Calculated properties

Cd1 O3 Po1 in R-3, no. 148 | HSE06 | computed direct gap E_g^dir 2.87 eV
half-Heusler YPdSb | r2SCAN | density ρ 7.41 g cm⁻³ | E_hull (compound itself excluded from the hull) -141 meV/atom | E_coh per atom 4.83 eV per atom